Simulation summary

Within HSE06 hybrid DFT, As2 Ba3 H3 Mg3 Sb1 (No. 146) is found to have a cell volume (hexagonal axes, 36 atoms) of 843.9 Å³. Within r2SCAN meta-GGA, Ir2 O5 Sr1 (No. 2) is found to have a cell volume of 226.6 Å³ and a number of formula units Z of 2. Within DFT (PBEsol), Tl (No. 63) is found to have a cell volume of 114.4 Å³ and a number of atoms in the cell of 4. Co2 Mg1 Mn1 (No. 123) was studied in HSE03 (remark: doubtful: it relaxed to a cell whose proportions differ from the given one's by over 8%), where its cell volume (4 atoms) equals 61.57 Å³ and its volume per atom equals 15.39 Å³. Cu1 Fe3 Hf2 (No. 194) was studied in r2SCAN meta-GGA, where its cell volume equals 172.4 Å³ and its number of atoms in the cell equals 12. Ag2 Cu3 In4 Ni3 (No. 156) was studied in DFT (PBEsol), where its cell volume (Z = 1) equals 180.8 Å³. O1 Sb3 Te3 (No. 176) was studied in DFT (PBEsol), where its cell volume equals 413.7 Å³ and its number of atoms in the cell equals 14. Within r²SCAN+rVV10, VOBr2 (Immm) is found to have a cell volume (8 atoms) of 166.1 Å³. Within r2SCAN meta-GGA, Hf2 Ta1 W3 (No. 164) is found to have a cell volume (Z = 1) of 106.6 Å³. Within r2SCAN meta-GGA, S2 Sc2 Se1 (No. 71) is found to have a cell volume (10 atoms) of 228.3 Å³. Within r2SCAN meta-GGA, F4 K3 Na1 (No. 166) is found to have a cell volume (hexagonal axes, 24 atoms) of 409.0 Å³. Within r2SCAN meta-GGA, Co1 Mn1 Sn4 (No. 97) (remark: doubtful) is found to have a cell volume (Z = 2) of 236.5 Å³. Cl3 P1 (No. 173) was studied in rVV10, where its cell volume (Z = 2) equals 225.4 Å³ and its volume per atom equals 28.18 Å³. Within DFT-LDA, FeB-type YPt (No. 62) is found to have a cell volume of 166.8 Å³ and a number of formula units Z of 4. Ba1 Cu1 Te3 Ti1 (No. 63) was studied in DFT (PBEsol), where its cell volume (Z = 4) equals 643.2 Å³. Al1 N2 Sc1 (No. 115) was studied in DFT (PBE), where its cell volume equals 50.25 Å³, its number of formula units Z equals 1 and its volume per atom equals 12.56 Å³.